## VO3 (R-3m, #166)
r²SCAN results
remark: doubtful
net magnetic moment μ: 0.25 μB per atom